First-principles data

formula  space group  method  remark  total magnetic moment per formula unit [μB]
Ga2CrTe4  P-3m1  r2SCAN+rVV10  -  3.74
triclinic ReW7Mg23CuO48  P1  r2SCANh  -  0.00
monoclinic CuTi2O10P2  P2_1/c  r2SCAN  -  1.00
rhombohedral Hf-Ta-Mn compound Hf2TaMn3  R-3m  optB86b-vdW  another spin order may be lower  1.87
Ni4CdSi  P4/mmm  r2SCAN  -  0.00
orthorhombic sodium nickel chromium fluoride Na2NiCrF7  Imma  r2SCAN+U  the magnetic order is undecided  1.00
orthorhombic barium scandium nitride Ba3ScN3  Cmce  r2SCAN  -  0.00
orthorhombic calcium metaborate (CaB2O4)  Pbcn  HSE06  -  0.00
orthorhombic Y-Co compound Y2Co3  Cmce  r2SCAN  -  0.00
hexagonal Laves phase zirconium dialuminide  -  r2SCAN  -  0.00
tetragonal zinc beryllium sulfide Zn4BeS5  I-4m2  r2SCAN  -  0.00
monoclinic Y3CH  C2/m  r2SCAN  the magnetic order is undecided  1.24